Simulation summary

## Sc4HfAl3 in P4/mmm
DFT (r2SCAN) results
interband ε2 (3 eV): 15
interband ε2 (5 eV): 6.5